Calculated properties

junction between In$_{0.625}$Ga$_{0.375}$As$_{0.9375}$P$_{0.0625}$ and Ga$_{0.625}$In$_{0.375}$As (substrate: InP(001))
functional: HSE06 + SOC
CBM of the second layer relative to the first layer: 0.053 eV
VBM of the first layer relative to the second layer: -0.046 eV
theoretical band gap E$_{g}$ of the first layer: 0.595 eV
theoretical band gap E$_{g}$ of the second layer: 0.602 eV

junction between In$_{0.0625}$Ga$_{0.9375}$As$_{0.625}$P$_{0.375}$ and In$_{0.5}$Al$_{0.3125}$Ga$_{0.1875}$P (substrate: GaAs(001))
functional: HSE06 + SOC
CBM of the second layer relative to the first layer: 0.117 eV
VBM of the first layer relative to the second layer: 0.536 eV
theoretical band gap E$_{g}$ of the first layer: 1.545 eV
theoretical band gap E$_{g}$ of the second layer: 2.198 eV

junction between AgTaO$_{3}$ and LaSc$_{0.25}$Al$_{0.75}$O$_{3}$ (substrate: SrTiO$_{3}$(001))
functional: a dielectric-dependent hybrid + SOC
remark: this method failed a lab check: barrier for electrons
CBM of the second layer relative to the first layer: 2.245 eV

junction between Hg$_{0.5625}$Mg$_{0.4375}$S$_{0.625}$Se$_{0.375}$ and MgSe (substrate: InP(001))
functional: HSE06 + SOC
CBM of the second layer relative to the first layer: 1.470 eV
VBM of the first layer relative to the second layer: 0.546 eV
theoretical band gap E$_{g}$ of the first layer: 1.508 eV
theoretical band gap E$_{g}$ of the second layer: 3.524 eV

β-AlGaO3/β-Al1.5In0.25Ga0.25O3 on β-Ga2O3(−201)
functional: a dielectric-dependent hybrid + SOC
CBM of the second layer relative to the first layer: 0.199 eV
theoretical band gap E$_{g}$ of the first layer: 6.054 eV
theoretical band gap E$_{g}$ of the second layer: 6.254 eV

junction between AlP$_{0.1875}$As$_{0.8125}$ and In$_{0.0625}$Al$_{0.9375}$As$_{0.5}$P$_{0.5}$ (substrate: GaAs(001))
functional: HSE06 + SOC
CBM of the second layer relative to the first layer: -0.079 eV
VBM of the first layer relative to the second layer: 0.081 eV
theoretical band gap E$_{g}$ of the first layer: 1.959 eV
theoretical band gap E$_{g}$ of the second layer: 1.961 eV

junction between In$_{0.25}$Al$_{0.75}$As$_{0.5}$P$_{0.5}$ and GaAs (substrate: GaAs(001))
functional: HSE06 + SOC
CBM of the second layer relative to the first layer: -0.105 eV
VBM of the first layer relative to the second layer: -0.629 eV
theoretical band gap E$_{g}$ of the first layer: 2.04 eV
theoretical band gap E$_{g}$ of the second layer: 1.30 eV

junction between PbHfO$_{3}$ and BaSnO$_{3}$ (substrate: PbHfO$_{3}$(001))
functional: a dielectric-dependent hybrid + SOC
remark: this method failed a lab check: barrier for electrons
CBM of the second layer relative to the first layer: -1.518 eV

junction between Ga$_{0.25}$In$_{0.75}$P and Ga$_{0.375}$In$_{0.625}$As (substrate: InP(110))
functional: HSE06 + SOC
CBM of the second layer relative to the first layer: -0.292 eV
VBM of the first layer relative to the second layer: -0.417 eV
theoretical band gap E$_{g}$ of the first layer: 1.26 eV
theoretical band gap E$_{g}$ of the second layer: 0.553 eV

junction between β-Ga1.5In0.5O3 and β-AlGa0.5In0.5O3 (substrate: β-Ga1.5In0.5O3($\bar{2}$01))
functional: a dielectric-dependent hybrid + SOC
CBM of the second layer relative to the first layer: 0.453 eV
theoretical band gap E$_{g}$ of the first layer: 4.42 eV
theoretical band gap E$_{g}$ of the second layer: 5.04 eV

AlAs/In0.1875Al0.5625Ga0.25P on GaAs(001)
functional: HSE06 + SOC
CBM of the second layer relative to the first layer: -0.160 eV
VBM of the first layer relative to the second layer: 0.153 eV
theoretical band gap E$_{g}$ of the first layer: 1.971 eV
theoretical band gap E$_{g}$ of the second layer: 1.965 eV

junction between Ga$_{0.3125}$Al$_{0.6875}$P and AlP (substrate: AlP(001))
functional: HSE06 + SOC
CBM of the second layer relative to the first layer: -0.173 eV
VBM of the first layer relative to the second layer: 0.201 eV
theoretical band gap E$_{g}$ of the first layer: 2.22 eV
theoretical band gap E$_{g}$ of the second layer: 2.25 eV

ZnS0.5625Se0.125Te0.3125/AlAs0.9375P0.0625 on GaAs(110)
functional: HSE06 + SOC
remark: this method failed a lab check: barrier for electrons
CBM of the second layer relative to the first layer: 0.078 eV

junction between Ga0.9375Al0.0625P and GaSb0.25P0.75 (substrate: Ga0.9375Al0.0625P(001))
functional: HSE06 + SOC
CBM of the second layer relative to the first layer: -0.161 eV
VBM of the first layer relative to the second layer: -0.810 eV
theoretical band gap E$_{g}$ of the first layer: 2.23 eV
theoretical band gap E$_{g}$ of the second layer: 1.26 eV

junction between GaAs and Ga$_{0.3125}$Al$_{0.6875}$As (substrate: GaAs(001))
functional: HSE06 + SOC
CBM of the second layer relative to the first layer: 0.253 eV
VBM of the first layer relative to the second layer: 0.397 eV
theoretical band gap E$_{g}$ of the first layer: 1.304 eV
theoretical band gap E$_{g}$ of the second layer: 1.954 eV

Si0.96875Ge0.03125/Si0.9375Sn0.0625 on Si(001)
functional: HSE06 + SOC
CBM of the second layer relative to the first layer: -0.0275 eV
VBM of the first layer relative to the second layer: -0.224 eV
theoretical band gap E$_{g}$ of the first layer: 1.10 eV
theoretical band gap E$_{g}$ of the second layer: 0.846 eV